{"formula": "rock salt HfC", "sg": "No. 225", "xc": "r2SCAN meta-GGA", "surface energy of the lowest termination of the easiest face at the C-rich limit [J/m²]": 1.88, "work function of the lowest termination of the easiest face at the C-rich limit [eV]": 4.11}